tetragonal Ge1 Te2 in I-42d by r²SCAN+rVV10 → direction-averaged coefficient of linear thermal expansion (CLTE) at 300 K 9.8 ppm/°C, average linear CTE (300–1000 K) 9.9 ppm/°C, fully quasi-harmonic thermal expansion coefficient at 300 K 11.1 ppm/°C, average Gruneisen parameter at 300 K 0.31, isochoric temperature derivative of pressure at 300 K 0.36 MPa/K, ZPE-induced relative change in equilibrium volume 0.10 % of volume